orthorhombic ScMnSi₂ [Pbam]; r2SCAN; ΔEf: -0.6 eV atom⁻¹
cubic Sr(NO₃)₂ [Pa3̄]; r2SCAN+D3; unit-cell edge length a: 7.727 Å [measured: a = 7.78 Å (293 K)]
hexagonal RhNb₃Te₆ [P6₃22]; r2SCAN; imaginary part of the dielectric constant due to interband transitions at 0.5 eV: 27; imaginary part of the dielectric constant due to interband transitions at 0.75 eV: 22; imaginary part of the dielectric constant due to interband transitions at 1 eV: 17; imaginary part of the dielectric constant due to interband transitions at 1.25 eV: 20; imaginary part of the dielectric constant due to interband transitions at 1.5 eV: 15; imaginary part of the dielectric constant due to interband transitions at 2 eV: 12
K2NiF4 [I4/mmm]; r2SCAN+rVV10 (remark: not the ground state); total magnetic moment per atom: 0.3 μB/atom
orthorhombic CaY₂Se₄ (110) [Imma], slab thickness = 8.7 Å; HSE06; calculated minimum direct band gap: 2.526 eV
Ag2CdSiS4 [Pmn21]; r2SCAN; temperature coefficient of the valence band edge at 300 K (fixed lattice): 0.18 meV/K; fixed-lattice zero-point renormalisation of the valence band edge: 54 meV; electron–phonon renormalisation of the valence band maximum at 300 K with fixed lattice parameters: 89 meV
tetragonal Ag₂MgGeSe₄ [I4̄]; r2SCAN+rVV10 (remark: without LO-TO splitting); highest optical phonon frequency at Γ: 287 cm⁻¹
crystalline Ta3Os on amorphous HfSiO4 with 4.5 O/nm² between them; r2SCAN with HSE06 band edges (remark: a learned potential made the glass; doubtful); φBp: 4.319 eV
monoclinic Mg₃Sn₂Se₂Te₃ [C2/m]; r2SCAN; calculated minimum direct band gap: 1.061 eV
triclinic C₁₆H₂₀O [P1̄]; r2SCAN+rVV10; E_above_hull: 120 meV per atom; cohesive energy per atom: 4.80 eV atom⁻¹; ρ: 1.29 g cm⁻³
tetragonal ThCuAs₂ [P4/nmm]; r2SCAN+rVV10; Wad on Mg(0001) (r²SCAN+rVV10): 1.86 J/m2
PbCl2-type EuCl₂; HSE06; maximum local spin moment: 6.936 μ_B
CaLaGaO4 [Pnma], electrons; r2SCAN+SOC; thermoelectric power at 300 K and a carrier density of 1e+18 cm⁻³: -401 μV K⁻¹; thermoelectric power at 300 K and a carrier density of 1e+19 cm⁻³: -210 μV K⁻¹; thermoelectric power at 300 K and a carrier density of 1e+20 cm⁻³: -66 μV K⁻¹
CdI2-type ZrSe₂, p-type conduction; HSE06+SOC; maximum power factor divided by relaxation time at 300 K: 7.7 ×10¹⁰ W/(m K² s); maximum power factor divided by relaxation time at 600 K: 23 ×10¹⁰ W/(m K² s); maximum power factor divided by relaxation time at 900 K: 39 ×10¹⁰ W/(m K² s)
tetragonal LaSnN [P4/nmm]; HISS+SOC; density of states within about 0.2 eV of the Fermi energy: 0.635 states/eV per atom
tetragonal GdOF [P4/nmm]; r2SCAN; average electron effective mass: 5.60 m_e
monoclinic Ge₅Te₄Se [C2/m]; r2SCAN+SOC (remark: The undoped crystal's own electrons and holes change the coefficient by 10 μV/K or more up to 10¹⁸ per cm³ at 300 K, up to 10¹⁹ at 600 K and up to 10²⁰ at 900 K, and the second set's often at heavier doping and lower temperature too. Those values hang on the gap, and on giving electrons and holes the same relaxation time. r2SCAN usually makes a gap too narrow. HSE06 gives these bands a gap of 0.28 eV); S (undoped, 300 K): 104 μV K⁻¹; S (undoped, 600 K): 74 μV K⁻¹; S (undoped, 900 K): 53 μV K⁻¹
rhombohedral CaCuZn₂ [R3m]; r2SCAN; magnitude of the Cu quadrupole coupling constant: 32.3 MHz; highest zero-field quadrupole resonance frequency of the Cu nuclei: 16.2 MHz
LiTiV2O6 [P1]; r2SCAN+U; total magnetic moment per atom: 0.3 μB/atom
monoclinic Bi₄Sb₂S₉ [Cm]; r2SCAN+D3(BJ); calculated band gap: 0.8 eV
cubic Sr₂HfNbO₆ [Fm3̄m]; r2SCAN; Nb spin moment magnitude (with SOC): 0.22 μ_B; net spin moment with SOC: 0.55 μB per formula unit
orthorhombic PtTe₂ [Pnma]; r2SCAN+rVV10; shortest Pt–Te distance: 2.68 Å
orthorhombic Mn₂C [Pbcn]; r2SCAN; elastic shear modulus: 92.3 GPa; modulus of elasticity: 231 GPa; Poisson's ratio σ: 0.25; ρ: 6.43 g cm⁻³; bulk modulus −V(∂P/∂V): 155 GPa; A^U: 0.08
orthorhombic LaNiAl [Pnma]; r2SCAN; La-5d N(EF) per eV per La atom: 0.39; La-4f N(EF) per eV per La atom: 0.041; Ni-3d N(EF) per eV per Ni atom: 0.18; Al-3p N(EF) per eV per Al atom: 0.18